DFT results

r²SCAN+rVV10 predicts that tetragonal Nb3Si2 (100)/orthorhombic indium(I) iodide (010) (remark: this method failed a lab check: work of separation) has a work of interfacial separation of 1.75 J/m².